SevenNet-0 (machine-learned potential) predicts that TiMg2SiO6 [R3] has a volume of the unit cell (hexagonal axes) of 293.4 Å³ and a number of formula units Z of 3.

r2SCAN+rVV10 gives GaCuTeS [I212121] a conventional cell volume of 359.2 Å³ and a number of formula units Z of 4.